DFT results

We ran r2SCAN+rVV10 with HSE06 band edges on V<sub>Zn</sub> in ordered Cd<sub>0.5</sub>Zn<sub>0.5</sub>Se in P-4m2 (remark: further charges may be stable) and found that its unpaired electrons (charge +2) is 0.00, its unpaired electrons (charge -1) is 1 and its unpaired electrons (charge -2) is 0.00.
When Al<sub>Sn</sub> in perovskite BaSnO<sub>3</sub> is calculated with r2SCAN with HSE06 band edges, the unpaired electrons (charge +2) is 1, the unpaired electrons (charge +1) is 0.00, the unpaired electrons (charge 0) is 1 and the unpaired electrons (charge -1) is 0.00.
We ran r2SCAN+rVV10 with HSE06 band edges on As<sub>Te</sub> in InGa<sub>2</sub>Te<sub>3</sub> in C2/m (4i site at (0.16, 0, 0.69)) and found that its unpaired electrons (charge 0) is 1 and its unpaired electrons (charge -1) is 0.00.
We ran r2SCAN with HSE06 band edges on Cr<sub>Sc</sub> in MgAgAs-type ScAuSn and found that its unpaired electrons (charge 0) is 3 and its unpaired electrons (charge -1) is 4.
We ran r2SCAN with HSE06 band edges on Mn<sub>Zn</sub> in ZnTa<sub>2</sub>O<sub>6</sub> in Pbcn and found that its unpaired electrons (charge +3) is 2, its unpaired electrons (charge +2) is 3, its unpaired electrons (charge +1) is 4 and its unpaired electrons (charge 0) is 5.
We ran r2SCAN with HSE06 band edges on Pt vacancy in Sr3MgPtO6 in R-3c and found that its unpaired electrons (charge +2) is 0.00, its unpaired electrons (charge 0) is 0.00, its unpaired electrons (charge -2) is 0.00, its unpaired electrons (charge -3) is 1 and its unpaired electrons (charge -4) is 0.00.
When O<sub>S</sub> in delta-GeS<sub>2</sub> (32g site at (0.03, 0.01, 0.88)) is calculated with r2SCAN+rVV10 with HSE06 band edges (remark: further charges may be stable), the unpaired electrons (charge +1) is 1 and the unpaired electrons (charge 0) is 0.00.
We ran r2SCAN with HSE06 band edges on Mg<sub>V</sub> in columbite-type MgV<sub>2</sub>O<sub>6</sub> and found that its unpaired electrons (charge 0) is 1, its unpaired electrons (charge -1) is 0.00, its unpaired electrons (charge -2) is 1 and its unpaired electrons (charge -3) is 0.00.
We ran r2SCAN with HSE06 band edges on K on Si's site in 3C-SiC in F-43m and found that its unpaired electrons (charge 0) is 3 and its unpaired electrons (charge -1) is 2.
When O<sub>F</sub> in C<sub>15</sub>H<sub>13</sub>F in Cc is calculated with r2SCAN+rVV10 with HSE06 band edges (remark: further charges may be stable), the unpaired electrons (charge 0) is 1 and the unpaired electrons (charge -1) is 0.00.
We ran r2SCAN with HSE06 band edges on V<sub>P</sub> in β-RuP<sub>4</sub> in P-1 (2i site at (0.27, 0.43, 0.45)) (remark: further charges may be stable) and found that its unpaired electrons (charge 0) is 1, its unpaired electrons (charge -2) is 1 and its unpaired electrons (charge -3) is 0.00.
We ran r2SCAN with HSE06 band edges on Ag<sub>i</sub> in beta-AgVO<sub>3</sub> in Cm (remark: further charges may be stable) and found that its unpaired electrons (charge +1) is 0.00 and its unpaired electrons (charge 0) is 1.
We ran r2SCAN with HSE06 band edges on Cd<sub>Cu</sub> in Ba<sub>2</sub>Cu<sub>2</sub>Cd<sub>2</sub>S<sub>5</sub> in C2/m and found that its unpaired electrons (charge +1) is 0.00, its unpaired electrons (charge 0) is 1, its unpaired electrons (charge -1) is 0.00 and its unpaired electrons (charge -3) is 0.00.
We ran r2SCAN with HSE06 band edges on O<sub>i</sub> in AgZnPO<sub>4</sub> in P2<sub>1</sub> and found that its unpaired electrons (charge -1) is 1 and its unpaired electrons (charge -2) is 0.00.
When Si<sub>P</sub> in Ba<sub>3</sub>Sn<sub>2</sub>P<sub>4</sub> in P2<sub>1</sub>/c (Wyckoff position 4e at (0.47, 0.07, 0.28)) is calculated with r2SCAN+rVV10 with HSE06 band edges (remark: further charges may be stable), the unpaired electrons (charge 0) is 1 and the unpaired electrons (charge -1) is 0.00.
We ran r2SCAN with HSE06 band edges on Bi<sub>In</sub> in ZnInGaO<sub>4</sub> in R3m (remark: further charges may be stable) and found that its unpaired electrons (charge +2) is 0.00, its unpaired electrons (charge +1) is 1 and its unpaired electrons (charge 0) is 0.00.
When B<sub>i</sub> in B1 MgO is calculated with r2SCAN with HSE06 band edges, the unpaired electrons (charge +3) is 0.00, the unpaired electrons (charge +1) is 0.00, the unpaired electrons (charge 0) is 1 and the unpaired electrons (charge -1) is 2.
When N on O's site in Ca3TeO6 in P21/c (site 4e at 0.17 0.18 0.45) is calculated with r2SCAN with HSE06 band edges, the unpaired electrons (charge +1) is 2, the unpaired electrons (charge 0) is 1 and the unpaired electrons (charge -1) is 0.00.
When Ba<sub>K</sub> in K<sub>2</sub>GeF<sub>6</sub> in P-3m1 is calculated with r2SCAN with HSE06 band edges, the unpaired electrons (charge +1) is 0.00, the unpaired electrons (charge 0) is 1 and the unpaired electrons (charge -1) is 0.00.
We ran r2SCAN with HSE06 band edges on Mg on Y's site in Y3Ga5O12 in Ia-3d (remark: further charges may be stable) and found that its unpaired electrons (charge 0) is 1 and its unpaired electrons (charge -1) is 0.00.
When Nb<sub>Ti</sub> in Rb<sub>2</sub>Cu<sub>2</sub>TiS<sub>4</sub> in P4<sub>2</sub>/mcm is calculated with r2SCAN with HSE06 band edges (remark: further charges may be stable), the unpaired electrons (charge +1) is 0.00 and the unpaired electrons (charge 0) is 1.
When Nb on Hf's site in CaBi2HfO6 in R3 is calculated with r2SCAN with HSE06 band edges, the unpaired electrons (charge +1) is 0.00, the unpaired electrons (charge 0) is 1, the unpaired electrons (charge -1) is 0.00 and the unpaired electrons (charge -3) is 0.00.
We ran r2SCAN with HSE06 band edges on Ba vacancy in BaCaO2 in Pnma (remark: further charges may be stable) and found that its unpaired electrons (charge +2) is 0.00, its unpaired electrons (charge -1) is 1 and its unpaired electrons (charge -2) is 0.00.
When Li<sub>Ca</sub> in Ca<sub>4</sub>GeP<sub>4</sub> in P4<sub>2</sub>/nmc is calculated with r2SCAN with HSE06 band edges (remark: further charges may be stable), the unpaired electrons (charge 0) is 1 and the unpaired electrons (charge -1) is 0.00.